First-principles data

According to r²SCAN, InNbS2 [P-6m2] has a superconducting gap of 0.37 meV, a gap spread of 100 %, a London penetration depth of 82 nm, a coherence length of 140 nm, a Sommerfeld coefficient with phonon enhancement of 6.9 mJ/(K² mol of formula units) and a states of both spins at Fermi level of 0.43 per eV per atom.
At the r²SCAN level, orthorhombic VMo2 [Cmcm] shows a mean Bader charge (V) of 0.65 e and a mean Bader charge (Mo) of -0.33 e.
At the r²SCAN level, orthorhombic ZrIrPtCu [Pmmm] shows an energy of formation of -0.75 eV per atom.
At the r²SCAN level, monoclinic NaCrSnS4 [Pm] shows a Neel temperature of 68 K, a mean field temperature of 163 K, a Curie Weiss temperature of 4.4 K, a magnon bandwidth of 46 meV and a fastest magnon speed of 13 km/s.